DFT results

At the r2SCAN level, BaZr<sub>2</sub>O<sub>5</sub> (C2/m, #12) shows an atomic volume of 15 A^3/atom.
At the r2SCAN level, CaCuScS<sub>3</sub> (P2<sub>1</sub>/m, #11) shows a nearest-neighbour Cu–S distance of 2.29 Å, a nearest-neighbour Sc–S distance of 2.57 Å and a nearest-neighbour Ca–S distance of 2.85 Å.
At the HSE06 level, the (001) facet of orthorhombic GdAlO<sub>3</sub> (terminated by 2 O over O, from the bulk band edges) shows a surface electron affinity χ of 0.6 eV.
At the r2SCAN level, kotoite-type Cd<sub>3</sub>(BO<sub>3</sub>)<sub>2</sub> shows a stiffness matrix element C<sub>11</sub> of 216 GPa, a stiffness matrix element C<sub>12</sub> of 102 GPa, a stiffness matrix element C<sub>13</sub> of 98.5 GPa, a stiffness matrix element C<sub>22</sub> of 181 GPa, a stiffness matrix element C<sub>23</sub> of 78.2 GPa and a stiffness matrix element C<sub>33</sub> of 202 GPa.